a-Al2O3–Nb2O5–TeO2 (25.2 mol% Al2O3, 7.3 mol% Nb2O5, 67.5 mol% TeO2) / r2SCAN+rVV10 (remark: a learned potential made the glass; this method failed its lab check; its conductivities tend to be low) / κAF(600 K) 0.737 W/(m K)
a-Si0.81Ca0.19O0.94N0.58 / r2SCAN+rVV10 (remark: a learned potential made the glass; the cells have voids; this method failed its lab check; its conductivities tend to be low) / κAF(600 K) 1.18 W/(m K)
amorphous Ti73Ta14Zn13 oxide / r2SCAN+rVV10 (remark: a learned potential made the glass; this method failed its lab check; its conductivities tend to be low) / κAF(600 K) 1.24 W/(m K)
amorphous Sb19Si18Te63 / r2SCAN+rVV10 (remark: a learned potential made the glass; this method failed its lab check; its conductivities tend to be low) / κAF(100 K) 0.117 W/(m K) / κAF(150 K) 0.121 W/(m K) / κAF(200 K) 0.123 W/(m K) / κAF(250 K) 0.124 W/(m K) / κAF(400 K) 0.125 W/(m K) / κAF(500 K) 0.125 W/(m K)
amorphous Ag25Se75 / r2SCAN+rVV10 (remark: a learned potential made the glass; this method failed its lab check; its conductivities tend to be low) / κAF(600 K) 0.194 W/(m K)